Calculated properties

With r2SCAN+rVV10, we obtain for Cs4PbU3S12 in Im-3m a distance to the convex hull of 28 meV per atom, an E_coh of 4.46 eV per atom, a mass per unit volume of 5.28 g/cm³ and a formation energy per atom including spin-orbit coupling of -1.407 eV per atom.
With DFT (r2SCAN), we obtain for Mg3Zn8In in P3m1 an interband ε_2 at 3 eV of 9.1 and an interband ε_2 at 5 eV of 1.6.
With r2SCAN+rVV10, we obtain for NbN(10-10) (P-6m2) grown on InGaZnO4(11-20) (R3m) a minimum atom–atom distance between film and substrate of 1.87 angstrom and an interface dipole of 0.817 eV.
With rVV10, we obtain for monoclinic SnPtS2Se2 in P2/m, #10 a volume per atom of 23 Å3/atom.
With MACE-MPA-0 (machine-learned potential), we obtain for tetragonal ZnCdO2 in P4/mmm, #123 (uniaxial strain ∥ [001]: +3.6%, transverse dimensions constant) an E(ε) − E(0) of 9.058 meV per atom and a uniaxial stress (tension positive) of 6.198 GPa.
Calculations on orthorhombic BeZnSe2 in Pmn21, #31 with DFT (PBEsol) yield a low-frequency dielectric constant of 9.
With r2SCAN+U, we obtain for monoclinic K2Mn3F8 in C2/m, #12 a mass per unit volume of 3.05 g/cm³ and a signed distance to the hull of all other phases (positive above) of 49 meV per atom.
Calculations on C7H9NO6S in P-1 (at 1 GPa) with LC-ωPBE yield a calculated minimum vertical band gap of 9.377 eV.
Calculations on the RuAl2(001) (Fddd)/Ca2Ge(001) (Pnma) interface with r2SCAN+rVV10 with HSE06 band edges yield a valence band offset E_v(film) − E_v(substrate) of 0.181 eV and a conduction band offset E_c(film) − E_c(substrate) of 0.0804 eV.
With r2SCAN+U, we obtain for tetragonal Mg2MoO4 in P4122, #91 a principal EFG component V_zz at the Mo site of -9.66 ×10²¹ V/m², a η_Q(Mo) of 0.21, an unsigned quadrupole coupling constant (QCC) of Mo of 5.14 MHz and a highest Mo NQR frequency of 1.53 MHz.
With hybrid DFT (HSE06), we obtain for the point defect F_O in non-crystalline Al28.57Mg14.29O57.14 (averaged over sites, E_F = E_VBM, relative to F2 and O2 molecules) (remark: this method failed its lab check; a learned potential made the glass) an E_f (q = +1) of -3.19 eV and an E_f (q = 0) of 1.97 eV.
With DFT (r2SCAN), we obtain for tetragonal Y2CoIr4P3 in P-4m2, #115 a 3p-projected electron count per P site in the occupied bands of 3.6 and a phosphorus 3p band centre (filled states only, Fermi level at zero) of -5.73 eV.
Calculations on electrons in Sb2Se2S in R-3m with r2SCAN + SOC (remark: The undoped crystal's own electrons and holes change the coefficient by 10 μV/K or more up to 10¹⁸ per cm³ at 300 K, up to 10¹⁹ at 600 K and up to 10¹⁹ at 900 K, and the second set's often at heavier doping and lower temperature too. Those values, of which some even have their sign reversed, hang on the gap, and on giving electrons and holes the same relaxation time. r2SCAN usually makes a gap too narrow. HSE06 gives these bands a gap of 0.18 eV) yield a Seebeck coefficient at 600 K and a carrier concentration of 1e+19 cm⁻³ of -153 uV/K and a Seebeck coefficient at 600 K and a carrier concentration of 1e+20 cm⁻³ of -94 uV/K.
With DFT (r2SCAN), we obtain for tetragonal YTi4N5 in I4/m, #87 an elongation of the Wulff shape of 1, a particle flatness (Wulff model) of 1.13, a percentage of total facet area from the dominant form in the equilibrium morphology of 64 %, an average surface energy of the equilibrium crystal shape of 1.152 J m⁻², a formation energy of a 5 nm nanoparticle of -1.686 eV per atom and a sphericity (Wulff construction) of 0.80.
Calculations on MnSn2 in I4/mcm (+2.4% uniaxial strain along [001]) with PBEsol+DMFT yield a long-time d-shell moment in the paramagnet (maximum over sites) of 2.265 Bohr magnetons and an instantaneous d-shell moment (maximum over sites) of 2.807 Bohr magnetons.
With DFT (r2SCAN), we obtain for rhombohedral Na4CaU3N8 in R-3m, #166 a ΔE_f of -1.2 eV per atom.
Calculations on rhombohedral Hf2N in R-3m, #166 with DFT (PBEsol) (remark: without LO-TO splitting) yield a highest-frequency Γ mode without LO–TO splitting of 564 cm⁻¹.
With r2SCAN + SOC, we obtain for electrons in Sr2NF in Fd-3m a maximum PF/τ at 600 K with a Seebeck coefficient of at least 100 μV/K in magnitude of 7.0 ×10¹⁰ W/(m K² s) and a maximum PF/τ at 900 K with a Seebeck coefficient of at least 100 μV/K in magnitude of 18 ×10¹⁰ W/(m K² s).
Calculations on orthorhombic YMo2SiC in Cmcm, #63 with DFT (r2SCAN) yield a L* (CIELAB colour) of 77, an a* coordinate in CIELAB color space of 3, a b* value of 5 and a CIE 1976 a,b chroma of 5.
With DFT (r2SCAN), we obtain for trigonal Ac2PH2I in P-3m1, #164 an electron effective mass in the ab plane of 0.63 m_0 and an effective electron mass in the c direction of 0.31 m_0.
With DFT (r2SCAN), we obtain for trigonal Sc2ZrN3 in P-3m1, #164 a ρλ figure of merit along the worst transport axis of 31.0 ×10⁻¹⁶ Ω m².
Calculations on trigonal Ge2SSeTe2 in P3m1, #156 with rVV10 (remark: without LO-TO splitting) yield a highest-frequency Γ mode without LO–TO splitting of 312 cm⁻¹.
With DFT (r2SCAN), we obtain for ScHfPd2 in P4/mmm an unsigned quadrupole coupling constant (QCC) of Hf of 310 MHz, a highest Hf NQR frequency of 66.5 MHz, a principal EFG component V_zz at the Pd site of 1.74 ×10²¹ V/m², a η_Q(Pd) of 0.90, an unsigned quadrupole coupling constant (QCC) of Pd of 27.7 MHz and a highest Pd NQR frequency of 7.46 MHz.
Calculations on the (11-20) surface of La3NiAlS7 in P63 (ending in half a plane of S over half a plane of Ni2Al2S2, half a plane of S and La, from the bulk band edges) with DFT (r2SCAN) yield a surface ionization energy of 5.7 eV.